First-principles data

## K2TlSbO3 [R3, rhombohedral]
r2SCAN+rVV10 results
density: 5.00 g/cm³
energy above competing phases: 28 meV/atom
cohesive energy: 3.71 eV/atom

## CaZrRh6Si4 [P6/mmm, hexagonal]
WC results
calculated band gap: 0.0 eV

## barite-type barium selenate
diffusion Monte Carlo on cohesion (with LDA's fixed nodes) results
cohesive energy by diffusion Monte Carlo: 4.47 eV per atom

## GdAl2Si2 [P-3m1, trigonal]
GGA-PBE results
shear modulus: 40 GPa
Young's modulus: 103 GPa

## Th2B3C2 [Cmmm, orthorhombic]
r²SCAN results
resistivity at 300 K: 21 μΩ cm

## Ba2AcNbO6 [Fm-3m, cubic]
r²SCAN results
density: 6.67 g/cm³
energy above competing phases: 62 meV/atom
cohesive energy: 6.29 eV/atom

## In2GaAlO6 [P-6m2, hexagonal], ε_biax = +1% in the (0001) plane
GGA-PBE results
lowest optical phonon at the zone centre (negative if imaginary): 85.46 cm⁻¹
mean electronic relative permittivity: 4.333

## rock-salt BaS [Fm-3m], +1.5% biaxial strain in the (111) plane
PET-OMat-S+D3(BJ) (machine-learned potential) results
energy relative to the unstrained cell: 3.034 meV/atom
mean in-plane stress, positive in tension: 0.980 GPa

## SrSi2 [I41/amd], on the lattice of LaSi2
PW91 results
density of states within about 0.2 eV of the Fermi level: 0.261 states/eV per atom

## FrTaCl6 [C2/c, monoclinic]
rev-vdW-DF2 results
energy of hydrolysis to HCl: -0.11 eV per H₂O

## Sr4Te3Se [Pm-3m, cubic]
GGA-PBEsol results
volume: 35 Å³ per atom

## NaAgBi2Te4 [P2/m, monoclinic]
Slack's formula on r2SCAN+rVV10's elastic constants results
lattice thermal conductivity at 300 K by Slack's formula: 1.7 W/(m K)